DFT results

Q: What does r2SCAN give for ScTaRh2Sb2 (Pmn21, #31)?
A: The electron effective mass me* along the c direction is 0.52 m0, the electron effective mass along [100] is 1.0 m0 and the conduction-band effective mass along b is 1.4 m0.

Task: estimate the r2SCAN result for Zr2VAu (P4/mmm).
Answer: absorptive part ε2 of the interband dielectric function averaged from 800 to 2500 nm 32

Q: What does derived from AMSET without the carriers' screening of phonons (r²SCAN's bands fitted to HSE06's, with spin-orbit coupling), and from the phonons' Boltzmann equation (r²SCAN+rVV10) give for BiThNSe2 (P4/nmm) (temperature: 300)?
A: The figure of merit zT at 600 K and optimal hole doping, with κl scaled from its 300 K value is 0.39.

Q: What does HSE06 give for CsCrP2O2Se5 (P1, #1)?
A: The calculated Eg is 1.90 eV.

Task: estimate the r²SCAN+rVV10 result for orthorhombic IrSi(011) on orthorhombic Ag3PSe4(110) (remark: this method failed a lab check: work of separation).
Answer: ideal work of separation (W_sep) 1.14 J m⁻²

Q: What does r2SCAN give for TaV2Mo8 (C2/m, #12)?
A: The electron occupation of the 5d subshell per tantalum atom is 3.9, the DOS-weighted average of E − EF over occupied Ta 5d states is -2.44 eV, the electron occupation of the 3d subshell per vanadium atom is 3.8, the DOS-weighted average of E − EF over occupied V 3d states is -1.70 eV, the electron occupation of the 4d subshell per molybdenum atom is 5.2 and the DOS-weighted average of E − EF over occupied Mo 4d states is -2.64 eV.

Q: What does r2SCAN give for NbNiCuZn (F-43m)?
A: The partial DOS of Nb 4d states at EF per eV and Nb atom is 0.74, the partial DOS of Ni 3d states at EF per eV and Ni atom is 0.27, the partial DOS of Cu 3d states at EF per eV and Cu atom is 0.16 and the partial DOS of Zn 3d states at EF per eV and Zn atom is 0.008.

Q: What does PBEsol give for CaTi2O5 (C2, #5)?
A: The lowest Γ-point phonon frequency excluding acoustic modes (imaginary reported as negative) is -82.19 1/cm, the mean electronic dielectric constant ε∞ is 5.387 and the direction-averaged n(0) is 2.321.

Task: estimate the r2SCAN result for Hf3Os2Sn2 (I4/mmm, #139).
Answer: formation enthalpy -0.41 eV atom⁻¹

Task: estimate the r2SCAN result for Ti6VNi5 (P2/m, #10).
Answer: density 6.37 g/cm^3

Task: estimate the HSE06 result for NaTlBeCl4 (P21/m).
Answer: calculated direct band gap 5.82 eV, calculated Eg^SOC 5.09 eV and calculated SOC-corrected minimum direct gap 5.27 eV

As measured, CoAs2 (P21/c) has a band gap of 0.35 eV (thermal gap, approximate).
Task: estimate the HSE06 result for CoAs2 (P21/c).
Answer: calculated Eg 0.28 eV

Q: What does r2SCAN give for La2Pd3AlSn4 (P-4m2, #115)?
A: The total DOS at the Fermi energy calculated with SOC is 0.36 per eV per atom.

Q: What does r2SCAN give for La2RhGa2 (C2/m, #12)?
A: The Vzz at the Rh nucleus is -15.6 ×10²¹ V/m² and the (Vxx − Vyy)/Vzz at the Rh site is 0.46.

Task: estimate the r2SCAN result for NaAlP2O7 (P21/c).
Answer: average Na Bader charge 0.90 e, average Al Bader charge 2.63 e, average P Bader charge 3.90 e and average O Bader charge -1.62 e

Q: What does vdW-DF3-opt2 give for W5B21 (P63/m) (remark: in the model cell's axes, which needn't be the real crystal's)?
A: The elastic stiffness constant C11 is 613 GPa, the elastic stiffness constant C12 is 113 GPa, the elastic stiffness constant C13 is 151 GPa, the elastic stiffness constant C33 is 534 GPa, the elastic stiffness constant C44 is 260 GPa and the elastic stiffness constant C66 is 250 GPa.

Task: estimate the r2SCAN result for PuClF (P-6m2, #187).
Answer: electron density-of-states effective mass 7.9 m0, effective density of states in the conduction band at 300 K 5.5e+20 per cm³, separation between the lowest conduction band and the next one of the same spin 0.00 eV, mh* 24 m0, hole DOS effective mass 31 m0 and effective valence band density of states (300 K) 4.3e+21 per cm³

Q: What does r²SCAN+rVV10 give for Sr3In2Bi3 (Cmcm, #63)?
A: The total DOS at the Fermi energy calculated with SOC is 0.22 per eV per atom.

Task: estimate the PBEsol result for Cd4P7Te (P1) (far pair).
Answer: pair interaction energy (negative = attractive) -0.429 eV

Q: What does LDA give for neutral antisite Al on the Zr sublattice in Zr2VAl3 (R-3m, #166) (24-atom supercell, elemental reference states) (remark: doubtful: it includes the strain energy of another functional's geometry)?
A: The defect formation energy is 0.87 eV.

Q: What does r2SCAN give for Au_i diffusion in zinc-blende boron arsenide (+1 charge state)?
A: The E_mig for 3D diffusion is 0.68 eV.

Q: What does r²SCAN+rVV10 give for tetragonal AgGaSe2(101)/tetragonal ZnSnAs2(101) (remark: this method missed its lab check)?
A: The ΔEv (AgGaSe2 relative to ZnSnAs2) is -0.90 eV and the ΔEc (AgGaSe2 relative to ZnSnAs2) is -0.36 eV.

Task: estimate the PBEsol+D3 result for In3Ga2AlP6 (Pm, #6) (sheared by +4.5% between the [010] and [100] axes).
Answer: me* 0.10 m0

Task: estimate the r²SCAN+rVV10 result for La4SnAsSe2 (P2/m, #10).
Answer: Vzz at the Sn nucleus -0.91 ×10²¹ V/m², (Vxx − Vyy)/Vzz at the Sn site 0.76, Vzz at the As nucleus 1.76 ×10²¹ V/m², (Vxx − Vyy)/Vzz at the As site 0.47, As NQCC (absolute value) 13.2 MHz and position of the highest-frequency peak in the arsenic NQR spectrum 6.85 MHz

Q: What does r²SCAN+rVV10 give for Sr8As5H (I-4, #82)?
A: The Vzz at the H nucleus is -0.049 ×10²¹ V/m², the (Vxx − Vyy)/Vzz at the H site is 0.00, the H NQCC (absolute value) is 0.0034 MHz and the position of the highest-frequency peak in the hydrogen NQR spectrum is 0.0025 MHz.

Task: estimate the G0W0@r²SCAN result for Sr4Bi2O (I4mm, #107) (start: r²SCAN).
Answer: lowest direct QP gap from one-shot GW starting from r2SCAN 2.02 eV and offset of the smallest direct gap above the band gap in G0W0 starting from r2SCAN 0.10 eV

Q: What does r2SCAN give for Ba6HfO8 (Fm-3m)?
A: The calculated direct band gap is 2.82 eV and the calculated Eg^SOC is 2.75 eV.

Q: What does r2SCAN give for Nb4SnC2Bi (P-6m2, #187)?
A: The perceptual lightness L* is 78, the a* is -2, the colour coordinate b* is 4 and the CIELAB chroma C* is 5.

Task: estimate the r²SCAN + SOC result for MnFeCo2P2 (Pmc21, #26).
Answer: spin-only magnetisation 0.90 T

Q: What does r²SCAN with HSE06 band edges give for a La-on-Ba substitution in BaGaSnH (P3m1, #156)?
A: The (+/0) charge transition level above the VBM is 0.82 eV and the (+/0) charge transition level below the CBM is 0.00 eV.

Q: What does HSE06 give for a defect pair of a W-on-In substitution and a F-on-O substitution in InGaZnO4 (IGZO) (P2/m, #10) (ordered alloy structure)?
A: The M_tot (q = +3) is 1 Bohr magnetons and the M_tot (q = +2) is 2 Bohr magnetons.

Q: What does r2SCAN give for Li2MgZnN2 (I-42d)?
A: The magnetic moment per atom is 0.00 Bohr magnetons per atom.